Calculated properties

When Co2PtPd (P4/nmm, no. 129) is calculated with DFT-PBEsol, the unit-cell volume is 102.2 Å³, the number of atoms in the cell is 8 and the volume per atom is 12.78 Å³.